| crystal | space group | case | functional | median speed of the phonons responsible for heat conduction along the hardest heat-flow direction [km s⁻¹] | median phonon lifetime (heat-carrying modes, minimum-κ direction) [ps] |
|---|---|---|---|---|---|
| TiS3 | P21/m | temperature: 300 K | r2SCAN+rVV10 | 2.3 | 49 |
| LiInW2O8 | C2/c | at 300 K | r²SCAN | 1.7 | 12 |